Hf3Ni4V in P4/mmm, #123; MACE-MPA-0 (machine-learned potential); conventional cell volume 121.2 Å³; number of atoms in the cell 8
In2SeSn in I-42d, #122; HSEsol; volume of the unit cell (Z = 4) 510.1 Å³; volume per atom 31.88 Å³
O4SiZr in P2, #3; rigid-ion Morse (force field); volume of the conventional unit cell (18 atoms) 306.0 Å³
SrSnP in P4/nmm; MACE-MPA-0 (machine-learned potential); cell volume V 173.2 Å³; number of atoms in the cell 6
Be4P2Rh2Sr in P4/mmm, #123; r²SCAN; unit cell volume 128.0 Å³; number of atoms in the cell 9
AlB2-type ScZn2; r2SCAN+rVV10; unit cell volume (Z = 1) 50.67 Å³; volume per atom 16.89 Å³
Li2P2Pt in P4/mbm, #127; r²SCAN; unit cell volume (Z = 2) 149.4 Å³; volume per atom 14.94 Å³
P4Ru in C2/c, #15; r²SCAN; volume of the conventional unit cell 622.4 Å³; number of atoms in the cell 40
HfSi4TiW2 in Pmm2, #25; GGA-PBE; cell volume V 125.6 Å³; number of formula units Z 1
Na4HgPt3O8 in C2/m; r²SCAN; unit cell volume (Z = 2) 398.4 Å³
Ag4O5Se in I-4, #82; r²SCAN; unit cell volume (Z = 2) 319.0 Å³
As4BiGa4In in Imm2, #44; PET-MAD-S 1.6 (machine-learned potential); unit cell volume 512.9 Å³; number of atoms in the cell 20; volume per atom 25.64 Å³
C4GeSi6Sn5 in Fmm2, #42; GGA-PBEsol; volume of the unit cell 1181 Å³; number of atoms in the cell 64; volume per atom 18.45 Å³
AgLuTe2 in P-421m, #113; r2SCAN+rVV10; unit cell volume (8 atoms) 224.4 Å³
Ba3P2S7 in P63, #173; r2SCAN+rVV10; unit cell volume (Z = 2) 717.8 Å³; volume per atom 29.91 Å³
AlCGaO in R3m, #160; r²SCAN; volume of the conventional unit cell (hexagonal axes) 144.0 Å³; number of atoms in the cell 12
B6Sb in R-3m; PET-OMAD-S (machine-learned potential); unit cell volume (hexagonal axes) 427.9 Å³; number of atoms in the cell 42
ClF3Ti in Pm-3m, #221; DFT-LDA; unit cell volume 59.34 Å³; number of formula units Z 1
Hg4SeTe4Zn in R3m, #160; PET-OMAD-S (machine-learned potential); conventional cell volume (hexagonal axes, 30 atoms) 963.4 Å³
CuNi in Pm-3m, #221; GGA-PBEsol; unit cell volume (2 atoms) 21.69 Å³; volume per atom 10.84 Å³
O4Sc2Sr in Fd-3m, #227; GGA-PBEsol; cell volume 779.7 Å³; number of atoms in the cell 56
Ag2Zr in P6/mmm, #191; r²SCAN; cell volume V 55.83 Å³; number of atoms in the cell 3
AgF4Li in Cmc21, #36; r2SCAN+rVV10; unit-cell volume 289.2 Å³; number of atoms in the cell 24; volume per atom 12.05 Å³
H6NaRuTh in F-43m, #216; GGA-PBEsol; unit cell volume (Z = 4) 357.5 Å³
AuZn5 in P4/mmm, #123; r²SCAN; conventional cell volume 89.02 Å³; number of formula units Z 1
AsCaK in F-43m, #216; r2SCAN+rVV10; cell volume V (12 atoms) 389.5 Å³
Ag3Sn in P63/mmc; r²SCAN; unit cell volume (8 atoms) 151.0 Å³; volume per atom 18.87 Å³
Rb7Se8Th2 in P-1, #2; r2SCAN+rVV10; unit cell volume 1293 Å³; number of formula units Z 2; volume per atom 38.03 Å³
CGaNb2 in R3m, #160; r2SCAN+SOC; volume of the conventional unit cell (hexagonal axes, 12 atoms) 172.9 Å³
Cd4S3Se in Cm; HISS; cell volume 413.9 Å³; number of formula units Z 2; volume per atom 25.87 Å³
AgAu3In4 in R3, #146; GGA-PBEsol; volume of the unit cell (hexagonal axes, Z = 3) 495.1 Å³
AgF6KPb in P312, #149; HSE; unit cell volume (9 atoms) 176.9 Å³